Simulation summary

At the DFT-PBEsol level, Cu3Au-type Ni3Sn shows a volume of the conventional unit cell (Z = 1) of 49.73 Å³.

According to DFT-r2SCAN, Ba2CoO3 (#71) has a unit-cell volume of 201.8 Å³ and a number of formula units Z of 2.

According to DFT-PBEsol, LaYSc2O6 (P3m1) has a volume of the unit cell of 127.5 Å³ and a number of atoms in the cell of 10.

At the optB88-vdW level, C8H28F6N2O4V2 (#2) shows a conventional cell volume of 427.7 Å³ and a number of atoms in the cell of 50.

According to DFT-HSE06, Cs2NiBr5 (#107) has a unit cell volume (16 atoms) of 630.8 Å³.

According to DFT-HSE06, Lu2Sc2InN5 (#5) has a unit cell volume of 499.5 Å³, a number of formula units Z of 4 and a volume per atom of 12.49 Å³.

At the DFT-r2SCAN level, Zr4Ti4ZnAg3 (#107) shows a unit cell volume (Z = 2) of 454.1 Å³ and a volume per atom of 18.92 Å³.

At the DFT-r2SCAN level, NiHf3S6 (#148) shows a volume of the unit cell (hexagonal axes) of 578.1 Å³, a number of atoms in the cell of 30 and a volume per atom of 19.27 Å³.

According to r2SCAN+D3(BJ)+SOC, Ta (#194) has a cell volume (12 atoms) of 219.6 Å³.

At the DFT-HSE06 level, SrLiAgO2 (P-4m2) shows a cell volume of 309.6 Å³, a number of atoms in the cell of 20 and a volume per atom of 15.48 Å³.

According to DFT-r2SCAN, TiCo2Ga (#225) has a conventional cell volume (Z = 4) of 194.3 Å³.

According to SCAN, half-Heusler ScPdBi (#216) has a unit-cell volume (12 atoms) of 265.9 Å³.

At the DFT-r2SCAN level, ZnHgSTe (#160) shows a cell volume (hexagonal axes) of 325.9 Å³ and a number of formula units Z of 3.

At the DFT-r2SCAN level, ZrAu4 (#62) shows a unit cell volume of 361.4 Å³ and a number of atoms in the cell of 20.

According to DFT-PBEsol, AgZn (#187) has a conventional cell volume of 30.78 Å³ and a number of atoms in the cell of 2.

At the r2SCAN+U level, GdFe3(BO3)4 (#152) shows a cell volume (60 atoms) of 601.8 Å³.

At the DFT-r2SCAN level, SrHg3Ti4O12 (#193) shows a unit cell volume (Z = 2) of 553.2 Å³.

According to SevenNet-0 (machine-learned potential), Cu2O (#63) (remark: doubtful: it relaxed to a cell whose proportions differ from the given one's by over 8%) has a conventional cell volume (12 atoms) of 150.6 Å³ and a volume per atom of 12.55 Å³.

At the PET-OMat-S (machine-learned potential) level, TiTa2Cu (#99) shows a unit cell volume of 65.72 Å³ and a number of formula units Z of 1.

According to Stillinger-Weber (force field), CdHg3Te2Se2 (#5) has a volume of the unit cell of 492.5 Å³ and a number of formula units Z of 2.

According to DFT-PBEsol, In3AlAs2Sb2 (#38) has a unit cell volume of 956.3 Å³ and a number of formula units Z of 4.

At the r2SCAN+rVV10 level, C5H11O6P (#2) shows a unit cell volume of 398.4 Å³, a number of atoms in the cell of 46 and a volume per atom of 8.660 Å³.

At the DFT-r2SCAN level, SrAgF4 (#140) shows a conventional cell volume of 368.6 Å³ and a number of atoms in the cell of 24.

At the BEEF-vdW level, CuAu-ordered CuInS2 (P-4m2) shows a unit-cell volume (4 atoms) of 89.23 Å³.